Simulation summary

## Zr4PbO2 (space group P6_3/mmc)
r2SCAN results
E_f: -1.60 eV per atom

## TiV15O24 (space group P1)
r2SCAN+U results
E_f: -2.56 eV per atom

## Sc6MnBi2 (space group P-62m)
r2SCAN results
E_f: -0.50 eV per atom

## AgInSn (space group P6_3mc)
PET-OMat-S (machine-learned potential) results
E_f: 0.03 eV per atom